DFT results

Task: estimate the r2SCAN meta-GGA result for Zn$_3$Pt$_2$Zr (space group P6/mmm, No. 191).
Answer: average Bader volume of Zr 16.0 Å³, average Bader volume of Pt 20.4 Å³ and average Bader volume of Zn 13.1 Å³